| formula | space group | system | method | frequency below which heat is carried (50%) [cm-1] | frequency below which heat is carried (90%) [cm-1] |
|---|---|---|---|---|---|
| rhombohedral SnCr2MnO6 | #146 | at 600 K | r2SCAN+U | 74 | 145 |
| Ca2PI | R-3m | at 600 K | r2SCAN+rVV10 | 60 | 221 |
| triclinic vanadium(III) sulfide | #2 | at 300 K | r2SCAN meta-GGA | 55 | 171 |
| orthorhombic MnYSr2S5 | #36 | at 300 K | r2SCAN meta-GGA | 44 | 123 |
| monoclinic Mo2InBi3O12 | #15 | at 300 K | r2SCAN meta-GGA | 38 | 303 |
| tetragonal Mg2SiSe4 | #121 | at 300 K | r2SCAN+rVV10 | 39 | 114 |
| Cu3Au-type Ir3Nb | - | at 300 K | r2SCAN meta-GGA | 123 | 165 |
| orthorhombic SnAl4S7 | #31 | at 600 K | r2SCAN meta-GGA | 32 | 152 |
| trigonal CAS2 | #165 | at 300 K | r2SCAN meta-GGA | 101 | 261 |
| tetragonal CdCuAgSiS4 | #82 | at 300 K | r2SCAN meta-GGA | 27 | 66 |
| monoclinic yttrium disulfide | #14 | at 300 K | r2SCAN meta-GGA | 68 | 164 |
| CaFe3O5 | Cmcm | at 300 K | r2SCAN+U | 90 | 256 |